First-principles data

compound & space group & theory & O adsorption energy (HSE06+D4) [eV] & S adsorption energy (HSE06+D4) [eV] & difference in adsorption energies ΔE$_{ads}$(O) − ΔE$_{ads}$(S) from D4-corrected HSE06 [eV] \\
\hline
tetragonal ordered InAs$_{0.25}$P$_{0.75}$(110) surface & I-42m, no. 121 & the study of adsorption in HSE06+D4 (starting from r2SCAN+rVV10's structures) & -0.18 & -1.27 & 1.093 \\
tetragonal ZrSiPo(001) surface & P4/nmm, no. 129 & the study of adsorption in HSE06+D4 (starting from r2SCAN's structures) & 0.98 & 0.97 & 0.015 \\